Simulation summary

| Crystal | Space group | Theory | Result |
|---|---|---|---|
| La2Pt3Pb2Bi2 | P3m1 | r2SCAN+rVV10 | volume of the unit cell (18 atoms) 481.9 Å³ |
| Ba3In2O5F2 | I4/mmm | SevenNet-l3i5 (machine-learned potential) | volume of the unit cell 417.4 Å³; number of atoms in the cell 24 |